According to r2SCAN, ScAuIn<sub>2</sub> [P4/mmm, #123] has an imaginary part of the dielectric constant due to interband transitions at 0.5 eV of 29, an imaginary part of the dielectric constant due to interband transitions at 0.75 eV of 37, an imaginary part of the dielectric constant due to interband transitions at 1 eV of 32, an imaginary part of the dielectric constant due to interband transitions at 1.25 eV of 21, an imaginary part of the dielectric constant due to interband transitions at 1.5 eV of 23 and an imaginary part of the dielectric constant due to interband transitions at 2 eV of 24.
At the r2SCAN level, WH [P63/mmc] shows an imaginary part of the dielectric constant due to interband transitions at 3 eV of 19 and an imaginary part of the dielectric constant due to interband transitions at 5 eV of 16.